Computed values

| crystal | symmetry | method | remark | result |
|---|---|---|---|---|
| CrHf15Mg16B64 | No. 191 | r²SCAN | - | unit cell volume 937.0 Å³; number of formula units Z 1; volume per atom 9.760 Å³ |
| AlGaSb2 | No. 12 | r²SCAN | - | cell volume V (8 atoms) 186.1 Å³ |
| PbGeCSi | No. 156 | MACE-MPA-0 (machine-learned potential) | - | volume of the unit cell (Z = 1) 79.88 Å³ |
| Bi2CoZr3Hf3 | No. 189 | PET-MAD-S 1.6 (machine-learned potential) | - | volume of the unit cell (Z = 1) 195.5 Å³ |
| Nb2RhSi2 | P4/mbm | r²SCAN | - | volume of the unit cell 149.2 Å³; number of atoms in the cell 10 |
| SnPbNa2O4 | No. 187 | GGA-PBE | - | unit cell volume 132.6 Å³; number of atoms in the cell 8 |
| GeSi2C2Sn | No. 156 | PET-OMat-S (machine-learned potential) | - | cell volume V 94.63 Å³; number of formula units Z 1 |
| IrLaCa3 | No. 63 | r²SCAN | - | unit-cell volume (Z = 4) 711.6 Å³; volume per atom 35.58 Å³ |
| cubic InN | - | PET-OMat-S (machine-learned potential) | - | unit cell volume (8 atoms) 128.8 Å³ |
| ZnMg5O6 | No. 157 | r2SCAN+D3(BJ) | - | cell volume 139.6 Å³; number of formula units Z 1 |
| YZrCo2 | P4/mmm | r²SCAN | - | unit cell volume 71.72 Å³; number of atoms in the cell 4 |
| Cu4Rb3Br12 | No. 229 | r2SCAN+rVV10 | - | unit cell volume 1037 Å³; number of formula units Z 2; volume per atom 27.30 Å³ |
| Cu3BaSi | No. 160 | PET-MAD-S 1.6 (machine-learned potential) | doubtful: the cell isn't fully relaxed | cell volume (hexagonal axes) 291.1 Å³; number of atoms in the cell 15; volume per atom 19.40 Å³ |
| Rb2SiF6 | Fm-3m | r2SCAN+rVV10 | - | unit-cell volume (36 atoms) 573.1 Å³ |
| Al4In2As3Sb3 | No. 156 | LDA | - | unit cell volume 328.1 Å³; number of atoms in the cell 12 |
| W2IrRh5 | Amm2 | MS-B86bl | - | unit cell volume 224.6 Å³; number of atoms in the cell 16; volume per atom 14.04 Å³ |